Simulation summary

formula	symmetry	method	result
pseudo-hollandite Cr₅RbSe₈	-	r2SCAN meta-GGA	⟨V_Bader⟩(Rb) 28.0 Å³; ⟨V_Bader⟩(Cr) 10.7 Å³; ⟨V_Bader⟩(Se) 28.4 Å³
MnMoSe4	Cm	r2SCAN+rVV10	E_above_hull 158 meV atom⁻¹; cohesive energy 3.94 eV per atom; density 6.16 g/cm³